Calculated properties

tetragonal ordered Ba0.25Ca0.75Se (P4/mmm), at 300 K by r²SCAN+rVV10 => a-axis lattice thermal conductivity of a single 100 nm grain 3.2 W/mK, b-axis lattice thermal conductivity of a single 100 nm grain 3.2 W/mK, c-axis κ_ph within one 100 nm crystallite 1.3 W/mK
beta-BaV2(P2O7)2, at 600 K by r²SCAN+U => a-axis lattice thermal conductivity of a single 100 nm grain 1.8 W/mK, b-axis lattice thermal conductivity of a single 100 nm grain 1.7 W/mK, c-axis κ_ph within one 100 nm crystallite 1.7 W/mK